Simulation summary

Task: estimate the EAM (force field) result for TiCu2 in Cmcm (remark: doubtful: it relaxed to a cell whose proportions differ from the given one's by over 8%).
Answer: unit cell volume (12 atoms) 166.6 Å³ and volume per atom 13.88 Å³

Task: estimate the GFN1-xTB (tight binding) result for SnGe3 in P3m1.
Answer: cell volume V 209.7 Å³, number of formula units Z 2 and volume per atom 26.22 Å³

Q: What does PBE+U give for Gd3Au3As4 in I-43d?
A: The unit-cell volume is 892.4 Å³ and the number of formula units Z is 4.

Q: What does r2SCAN give for half-Heusler ScPtBi?
A: The unit-cell volume (Z = 4) is 273.9 Å³.

Q: What does r2SCAN give for Zr5Te in C2/m?
A: The unit cell volume is 274.7 Å³ and the number of formula units Z is 2.

Task: estimate the r2SCAN result for Mg3Al2B10 in P6/mmm.
Answer: volume of the unit cell (15 atoms) 135.4 Å³ and volume per atom 9.030 Å³

Q: What does r²SCAN+rVV10 give for Rb3UNp3Se8 in R-3m?
A: The unit cell volume (hexagonal axes) is 1506 Å³, the number of atoms in the cell is 45 and the volume per atom is 33.46 Å³.

Task: estimate the LDA result for RbBrF2 in P63/mmc.
Answer: conventional cell volume (Z = 2) 195.8 Å³